Simulation summary

formula; symmetry; method; result
Cl1 Cs2 F3 K1 Rb1; Pm, #6; PBEsol+D3(BJ); unit cell volume (8 atoms) 205.1 Å³
Ag1 Au5 Se3; C2/c, #15; r2SCAN+rVV10; unit cell volume (36 atoms) 762.8 Å³
Ba1 N2 S2 Sr4; C2/m, #12; hybrid DFT (HSE06); unit cell volume (18 atoms) 468.2 Å³
C1 Si7; Pm, #6; GFN1-xTB (tight binding); "unit cell volume (Z = 1) 151.4 Å³; volume per atom 18.92 Å³"
F6 Fe1 K1 Ni1; Pmmm, #47; r2SCAN+U; "unit cell volume 123.2 Å³; number of atoms in the cell 9"
Al1 Au4 Ca2 Ga1 Mg2; C222, #21; PET-OMat-S (machine-learned potential); "unit cell volume 435.9 Å³; number of atoms in the cell 20"
O6 Sn1 Sr2 Ti1; I4/m, #87; hybrid DFT (HSE06); "unit cell volume 249.7 Å³; number of atoms in the cell 20"
Ba2 Ge1 O6 Zr1; R-3m, #166; DFT (r2SCAN); "unit cell volume (hexagonal axes, Z = 9) 1262 Å³; volume per atom 14.02 Å³"
PbCdSn2S4; P2/m; DFT (PBEsol); unit cell volume (Z = 1) 185.7 Å³
Ba1 O4 Rb2 Si1; C2/m, #12; DFT-LDA; "unit cell volume 573.4 Å³; number of formula units Z 4"
Ca3LaVO6; C2/c; PBE+U; "unit cell volume 601.9 Å³; number of formula units Z 4"
Cr1 F3 K1 O1; Pbam, #55; PBE+U; "unit cell volume 380.9 Å³; number of formula units Z 4"